DFT results

Ta5 Zr1 (Cmmm) was studied in r2SCAN, where its density of states at the Fermi level equals 1.40 per eV per atom.